DFT results

When orthorhombic CuInTeS (No. 24) is calculated with HSE06 hybrid DFT, the cell volume V is 413.1 Å³ and the number of atoms in the cell is 16.
We ran DFT (PBE) on rhombohedral NbTaC2 (No. 160) and found that its cell volume V (hexagonal axes, 12 atoms) is 169.3 Å³.